{"compound": "AlGaMgS4", "space_group": "I-4", "method": "HSE", "electronic permittivity": 4.42, "refractive index": 2.10, "birefringence": 0.031, "reflectance below the gap": 0.126, "electronic polarisability [Å³ per formula unit]": 19.7}
{"compound": "K5Pr4Si4O16F", "space_group": "I-4", "method": "r²SCAN", "electronic permittivity": 3.08, "ionic permittivity": 7.25, "refractive index": 1.76, "birefringence": 0.005, "reflectance below the gap": 0.075, "electronic polarisability [Å³ per formula unit]": 41.6}
{"compound": "Cs2ZrI6O18", "space_group": "R-3", "method": "r²SCAN", "electronic permittivity": 3.65, "ionic permittivity": 8.72, "refractive index": 1.91, "birefringence": 0.019, "reflectance below the gap": 0.098, "electronic polarisability [Å³ per formula unit]": 53.8}
{"compound": "Ba3HfS5", "space_group": "I4/mcm", "method": "r2SCAN and r2SCAN+rVV10", "remark": "has imaginary modes", "electronic permittivity": 5.15, "refractive index": 2.27, "birefringence": 0.033, "reflectance below the gap": 0.151, "electronic polarisability [Å³ per formula unit]": 35.4, "highest polar longitudinal frequency [cm-1]": 429}